Calculations on Sc4N2S3 [C2/m, no. 12] with r2SCAN meta-GGA yield a Pugh ratio (K/G) of 1.72, a P-wave velocity V_P of 7.41 km/s, a transverse elastic wave velocity v_t of 4.24 km/s, an average sound speed v_avg of 4.71 km/s, a Debye temperature T_D of 541 K and a minimum lattice contribution to the thermal conductivity of 1.3 W/mK.
With r²SCAN+rVV10, we obtain for ordered W0.5Mo0.5Te2 [R3m, no. 160] a lowest optical phonon frequency at Γ (imaginary shown as negative) of 20.18 cm^-1.
With r2SCAN meta-GGA, we obtain for Sr3GeO5 [P4/ncc, no. 130] an average partial charge on strontium by Bader partitioning of 1.60 e, an average partial charge on germanium by Bader partitioning of 2.37 e and an average partial charge on oxygen by Bader partitioning of -1.43 e.
With r2SCAN meta-GGA, we obtain for Pd3AgS [Pma2, no. 28] a density of electronic states at ε_F of 0.47 per eV per atom.